Crystal & Symmetry & System & Theory & Remark & Result & measured \\
\hline
Pt10SnGe & P-1 & - & DFT-PBEsol & - & density of states within about 0.4 eV of the Fermi level 0.806 states/eV per atom; shear modulus (Hill average) 37.45 GPa; Young's modulus (Hill average) 106.9 GPa; highest zone-centre vibration of the computed cell 194.8 cm⁻¹; energy of mixing from Pt5Ge and Pt5Sn in the C2/m structure 13.05 meV/atom; Poisson's ratio (Hill average) 0.427 & - \\
Ag2CdSnS3Se & Cm & - & HISS & - & calculated band gap 1.68 eV & - \\
tetragonal LiNSTh & #129 & - & r2SCAN shifted to the HSE06 gap & - & refractive index at long wavelengths 2.46; electronic permittivity 6.05; refractive index at 589 nm 2.58; birefringence at long wavelengths 0.071; birefringence at 589 nm 0.078; Abbe number 17 & - \\
monoclinic BiCuO$_2$ & #11 & oxygen interstitial & r2SCAN+rVV10 with HSE06 band edges & - & transition level above valence band (-1/-2) 1.16 eV; transition level below conduction band (-1/-2) 0.68 eV & - \\
NaCeSe2 & R-3m & - & r2SCAN+rVV10 & - & mean Bader charge (Na) 0.86 e; mean Bader charge (Ce) 1.80 e; mean Bader charge (Se) -1.33 e & - \\
tetragonal Au$_3$Ca$_2$Ga$_4$Ge & #115 & - & DFT-r2SCAN & - & states at Fermi level with spin-orbit coupling 0.36 per eV per atom & - \\
rhombohedral MnNi$_2$O$_{24}$P$_6$Ti$_3$ & #146 & - & r2SCAN+U & - & energy above hull 36 meV/atom; density 3.38 g/cm³ & - \\
orthorhombic BaCuLaSe$_3$ & #63 & - & r2SCAN+rVV10 & - & elastic constant (C44) 4.3 GPa; elastic constant (C55) 28.7 GPa; elastic constant (C66) 37.7 GPa & - \\
tetragonal Mo$_3$Ni$_2$W$_3$ & #99 & - & DFT (LDA) & - & density of states within about 0.2 eV of the Fermi level 0.818 states/eV per atom & - \\
monoclinic AgBSe$_2$ & #9 & at 2 GPa & DFT-r2SCAN & - & lowest optical phonon at the zone centre (negative if imaginary) 35.59 cm⁻¹ & - \\
glassy C$_{35}$N$_{31}$Si$_{27}$O$_7$ (mass density 2.504 g cm⁻³) & - & - & r2SCAN+rVV10 & a learned potential made the glass & Young's modulus 179.446 GPa; mean coordination 3.129; mean bond length 1.650 Å; formation energy -0.469 eV/atom; pressure -1.067 GPa & - \\
In4Ga2N3As3 & P-4m2 & - & PET-MAD-S 1.6 (machine-learned potential) & - & lowest optical phonon at the zone centre (negative if imaginary) 37.62 cm⁻¹ & - \\
orthorhombic Ca$_3$GeTe$_4$ & #31 & - & r2SCAN+rVV10 & - & energy above hull 38 meV/atom; cohesive energy 4.01 eV/atom; density 4.66 g/cm³; formation energy with spin-orbit coupling -1.415 eV/atom & - \\
monoclinic Ag$_5$Ba$_2$LaS$_6$ & #12 & conduction electrons & r2SCAN+SOC & - & Seebeck coefficient at 300 K (doping 1e+18 per cm³) -474 μV/K; Seebeck coefficient at 300 K (doping 1e+19 per cm³) -280 μV/K; Seebeck coefficient at 300 K (doping 1e+20 per cm³) -110 μV/K & - \\
Cr3CoNi12 & P4/mmm & - & r2SCAN+SOC & - & orbital moments (spins along c, Co) 0.067 μB; orbital moments (spins along a, Co) 0.076 μB & - \\
C7H5CuN6S & P21/c & - & r2SCAN+rVV10 & - & quadrupole coupling size (S) 35.5 MHz; highest NQR line (S) 17.9 MHz & - \\
rhombohedral BiMoO$_3$ & #161 & - & DFT-HSE06 & - & mean altermagnetic splitting in HSE06 0.037 eV & - \\
Rh3Ir2Zn & P4/mmm & - & DFT-r2SCAN & - & field gradient Vzz (Zn) -2.68 ×10²¹ V/m²; field gradient's asymmetry (Zn) 0.00; quadrupole coupling size (Zn) 7.90 MHz; highest NQR line (Zn) 2.37 MHz & - \\
cubic B$_3$Ca$_5$N$_6$ & #229 & - & DFT-r2SCAN & - & field gradient Vzz (B) -3.68 ×10²¹ V/m²; field gradient's asymmetry (B) 0.00; quadrupole coupling size (B) 3.61 MHz; highest NQR line (B) 1.80 MHz; field gradient Vzz (N) -1.90 ×10²¹ V/m²; field gradient's asymmetry (N) 0.00 & - \\
trigonal Bi$_2$Li$_3$Sm & #164 & - & DFT-r2SCAN & - & absorption of a small sphere in water (400 to 700 nm) 11 μm²/μm³; absorption of a small sphere in water (700 to 1350 nm) 2.3 μm²/μm³ & - \\
stannite Cu2ZnSiS4 & I-42m & F on S's site & DFT-HSE06 & - & transition level above valence band (+1/-1) 1.81 eV; transition level below conduction band (+1/-1) 0.74 eV & - \\
rhombohedral boron carbide & #166 & - & DFT-r2SCAN & - & shear modulus 189 GPa; Young's modulus 446 GPa; Poisson ratio 0.18; density 2.49 g/cm³; hydrostatic bulk modulus 234 GPa; universal anisotropy index 0.19 & shear modulus 184 GPa (B4C type), Young's modulus 448 GPa (ceramic, hot pressed), Poisson's ratio 0.17 (298 K), density 2.52 g/cm³ (boron carbide type), bulk modulus 247 GPa \\
orthorhombic Cu$_2$GeS$_2$Te & #44 & - & evGW@r2SCAN & - & calculated smallest direct gap 0.797 eV & - \\
Fe-langasite Fe$_3$NbO$_{14}$Si$_2$Sr$_3$ & - & - & r2SCAN+U & - & mean linear thermal expansion (200 K) 4.8 ppm/K; mean linear thermal expansion (300 K) 6.1 ppm/K; mean linear thermal expansion (400 K) 6.8 ppm/K; mean linear thermal expansion (500 K) 7.2 ppm/K; mean linear thermal expansion (700 K) 7.6 ppm/K; mean linear thermal expansion (1000 K) 7.8 ppm/K & - \\
orthorhombic AgAsPd$_2$ & #63 & - & DFT-r2SCAN & - & interband ε2 (3 eV) 12; interband ε2 (5 eV) 6.8 & - \\
trigonal Al$_2$As$_4$BGa & #156 & - & DFT-HSE06 & - & lowest optical phonon at the zone centre (negative if imaginary) 57.75 cm⁻¹ & - \\
Sr2PbBiP & P21/m & - & DFT-HSE06 & - & calculated least direct gap 0.84 eV; calculated band gap with spin-orbit coupling 0.25 eV; calculated least direct gap with spin-orbit coupling 0.39 eV & - \\
monoclinic NiSe$_6$V$_2$ & #12 & arsenic substituting for selenium (site 2 of 3), 1 in 18 & r2SCAN+D3(BJ) & - & substitution energy 1.15 eV & - \\
trigonal In$_{36}$OsSe$_{17}$Te$_{18}$ & #156 & - & r2SCAN+rVV10 & - & density 5.84 g/cm³; energy above competing phases 74 meV/atom; cohesive energy 3.16 eV/atom; states at Fermi level 0.11 per eV per atom & - \\
TbCu4Hg & F-43m & - & r2SCAN with the coupling to phonons & - & Sommerfeld coefficient γ in r2SCAN 8.19 mJ/(mol K²) & - \\
orthorhombic BeCsF$_3$ & #62 & p-type carriers & r2SCAN+SOC & The holes are so heavy that they may hop rather than move in bands, which the calculation assumes & Seebeck coefficient at 900 K (doping 1e+18 per cm³) 888 μV/K; Seebeck coefficient at 900 K (doping 1e+19 per cm³) 690 μV/K; Seebeck coefficient at 900 K (doping 1e+20 per cm³) 492 μV/K; Seebeck coefficient at 900 K (doping 1e+21 per cm³) 294 μV/K & - \\
monoclinic RbS$_3$SiTl & #12 & - & r2SCAN+rVV10 shifted to the HSE06 gap & - & refractive index at 589 nm (at 19° from a) 2.25; refractive index at 589 nm (along b) 2.26; refractive index at 589 nm (at 53° from c) 2.42 & - \\